First-principles data

1. Sc4BiS3 (space group No. 139), uniaxial strain ∥ [110]: -1%: r²SCAN average Poisson strain 0.300 %
2. Y2PoSe2 (space group No. 71): r²SCAN with spin–orbit coupling spin splitting ΔEVB 0.00 meV, k-linear spin-splitting coefficient of the valence band 0.00 eV Å, conduction-band spin splitting 0.00 meV, spin-splitting coefficient α for conduction electrons 0.00 eV Å
3. ScPd (space group No. 221): PBEsol compression modulus 124 GPa
4. Ir2VAl (space group No. 123): r²SCAN G 145 GPa, Young modulus 368 GPa, transverse contraction ratio 0.27, calculated density 14.1 g/cm³, bulk modulus under hydrostatic loading 261 GPa, AU 0.40